Computed values

Pd2BiSbAs2 (P2_1, no. 4) was studied in PBEsol+DMFT, where its Sommerfeld constant equals 4.824 mJ/(mol K²).
Within r²SCAN, quasi-harmonic to first order, at constant pressure, with the electrons' part, if any, Ga2GeS (I-42d, no. 122) is found to have a Cp(300 K) from r2SCAN of 92.8 J/(mol K).
Within PBEsol, harmonic, ThSi2-type YSi2 (I4_1/amd, no. 141) is found to have a ratio of upper to lower edge frequency of the lowest phonon band gap (PBEsol, 1 if no gap) of 1, a PBEsol zero-point energy of 40.8 meV/atom and a vibrational contribution to the entropy at T = 298 K from DFT-PBEsol of 85.8 J/(mol K).
Mg6Rh5Ga (Immm) was studied in r²SCAN, where its E above hull equals 47 meV/atom, its energy of cohesion equals 3.85 eV/atom, its density of states at the Fermi level equals 0.26 per eV per atom, its γ_band equals 7.4 mJ/(mol K²) and its density equals 6.71 g cm⁻³.
Sr3Ga2N4 (C2/c, no. 15) was studied in r²SCAN, where its vibrational entropy at 50 K equals 18.0 J/(mol K), its vibrational entropy at 100 K equals 63.0 J/(mol K), its vibrational entropy at 200 K equals 150.3 J/(mol K), its vibrational entropy at 298 K equals 219.6 J/(mol K), its vibrational entropy at 600 K equals 360.9 J/(mol K) and its vibrational entropy at 1000 K equals 472.5 J/(mol K).
Within PBEsol+DMFT, tetragonal CrB (I4_1/amd, no. 141) is found to have a Sommerfeld constant of 2.978 mJ/(mol K²).
Within PBEsol+DMFT, ScCo2Sn (Fm-3m, no. 225) (at 5 GPa) is found to have a Sommerfeld constant of 33.688 mJ/(mol K²).
Within a learned potential, quasi-harmonic to first order, at constant pressure, without any electrons' part, on a structure that the potential relaxed and DFT didn't, PON (I41/a) is found to have a MLIP-predicted specific heat at constant pressure at 300 K of 41.1 J/(mol K).
CaZn2AlSi (I-4m2, no. 119) was studied in r²SCAN, where its E above hull equals 75 meV/atom, its energy of cohesion equals 2.96 eV/atom, its density of states at the Fermi level equals 0.17 per eV per atom, its γ_band equals 2.00 mJ/(mol K²) and its density equals 4.14 g cm⁻³.
Within PBEsol+DMFT, Zr2V3Ir (R-3m, no. 166) is found to have a Sommerfeld constant of 8.670 mJ/(mol K²).
CaRhCuGe2 (I-4m2, no. 119) was studied in r²SCAN, where its E above hull equals 74 meV/atom, its energy of cohesion equals 4.40 eV/atom, its density of states at the Fermi level equals 0.53 per eV per atom, its γ_band equals 6.25 mJ/(mol K²) and its density equals 6.62 g cm⁻³.
Within r²SCAN, CsPdPb2 (Cmcm, no. 63) is found to have an E above hull of 2 meV/atom, an energy of cohesion of 2.95 eV/atom, a density of states at the Fermi level of 0.39 per eV per atom, a γ_band of 3.72 mJ/(mol K²), a density of 8.17 g cm⁻³ and a formation energy E_f calculated with spin–orbit coupling (SOC) of -0.355 eV/atom.